Calculated properties

trigonal MgCd2ZnO4 (#156) by GGA-PBE → cell volume 117.8 Å³, number of formula units Z 1
trigonal In2Ga2Sb3As (#156) by HSE → cell volume (8 atoms) 243.8 Å³
cubic Sc12Co6Te (#204) by r²SCAN → cell volume 729.6 Å³, number of atoms in the cell 38
orthorhombic CoNi2Si6 (#71) by GGA-PBEsol → cell volume 228.9 Å³, number of formula units Z 2
orthorhombic Cu2PbTe3 (#44) by r²SCAN → cell volume (12 atoms) 357.4 Å³, volume per atom 29.78 Å³
monoclinic Co2Fe2Ni3 (#8) by r²SCAN → cell volume 153.6 Å³, number of formula units Z 2
cubic zirconium dialuminide (#227) by PET-MAD-S 1.6 (machine-learned potential) → cell volume 418.1 Å³, number of atoms in the cell 24, volume per atom 17.42 Å³
hexagonal YIr3AlB (#194) by BEEF-vdW → cell volume (12 atoms) 187.4 Å³
SnSi7 (Cm) by PET-OMat-S (machine-learned potential) → cell volume (16 atoms) 352.5 Å³, volume per atom 22.03 Å³
NaSbClF3 (Pbca) by r²SCAN → cell volume (48 atoms) 862.6 Å³
trigonal In3AlSb2As2 (#156) by optB86b-vdW → cell volume (8 atoms) 245.8 Å³
tetragonal Sc5As4Se (#87) by HSE → cell volume 407.2 Å³, number of atoms in the cell 20, volume per atom 20.36 Å³
rhombohedral Ge2Ga2Te5 (#160) by DFT-LDA → cell volume (hexagonal axes, 27 atoms) 701.3 Å³
Cu3SbSe4 (I-42m) by r²SCAN → cell volume 361.3 Å³, number of atoms in the cell 16, volume per atom 22.58 Å³
CuTi16Sn3O40 (P1) by HSEsol → cell volume 623.4 Å³, number of atoms in the cell 60
hexagonal triiron carbide (#182) by r²SCAN → cell volume 81.36 Å³, number of formula units Z 2, volume per atom 10.17 Å³
scheelite-type sodium rhenate(VII) by GGA-PBEsol → cell volume (Z = 4) 334.5 Å³, volume per atom 13.94 Å³
tetragonal Ti2TaMo5 (#131) by r²SCAN → cell volume 254.6 Å³, number of formula units Z 2, volume per atom 15.91 Å³
cubic Tb4FeGa6Ge6 (#229) by r²SCAN → cell volume 634.4 Å³, number of formula units Z 2
orthorhombic Nb2B3Sb (#74) by r²SCAN → cell volume 330.0 Å³, number of formula units Z 4
TiSnPt2S8 (P2/m) by rVV10 → cell volume (12 atoms) 244.4 Å³, volume per atom 20.37 Å³
1T-HfS2 (P-3m1) by optB88-vdW → cell volume (3 atoms) 66.88 Å³, volume per atom 22.29 Å³
tetragonal Hf3Ge (#82) by r²SCAN → cell volume 648.3 Å³, number of formula units Z 8
rhombohedral Cu3SeS (#146) by r²SCAN+SOC → cell volume (hexagonal axes, Z = 3) 238.5 Å³